{"formula": "cubic double perovskite Sr2CrReO6", "xc": "DFT (r2SCAN)", "magnetic moment [μB per formula unit]": 1.0}
{"formula": "MgCdCoAs2O8", "sg": "P1", "xc": "AM05", "remark": "another spin order may be lower", "magnetic moment per formula unit [μB]": 3.00}
{"formula": "FeCo5Ni2", "sg": "I4/mmm", "xc": "hybrid DFT (HSE06)", "total magnetic moment per formula unit [μB]": 14.18}
{"formula": "rock-salt SrTe", "xc": "r2SCAN+rVV10", "magnetic moment [μB per formula unit]": 0.00}
{"formula": "GdPd3", "sg": "Pm-3m", "xc": "r2SCANh", "total magnetic moment per formula unit [μB]": 7.1}
{"formula": "Eu3NbO7", "sg": "P-1", "xc": "DFT (r2SCAN)", "net moment per formula unit [μB]": 18.00}
{"formula": "cubic CrN", "xc": "DFT (LDA)", "remark": "other calculations of this phase find no net moment", "net magnetic moment [μB/formula unit]": 1.26}
{"formula": "Ba2ZnF8", "sg": "C2/m", "xc": "DFT (r2SCAN)", "magnetic moment [μB per formula unit]": 0.00}
{"formula": "moganite (SiO2)", "sg": "C2/c", "xc": "DFT (r2SCAN)", "magnetic moment [μB per formula unit]": 0.00}
{"formula": "VNi2Si3", "sg": "Fmmm", "xc": "v2-sregTM", "remark": "another spin order may be lower", "magnetic moment per formula unit [μB]": 0.89}
{"formula": "NaSnVO4", "sg": "Imma", "xc": "DFT (r2SCAN)", "net magnetic moment [μB per formula unit]": 0.00}
{"formula": "Tb4GeSi3", "sg": "Pmm2", "xc": "DFT (r2SCAN)", "remark": "4f moments left out", "magnetic moment [μB per formula unit]": 0.00}